Computed values

* monoclinic Pd3PtTe6 (Cm, no. 8): PET-OMat-S (machine-learned potential) energy of mixing from Pt2Te3 and Pd2Te3 in the R-3m structure 16.38 meV/atom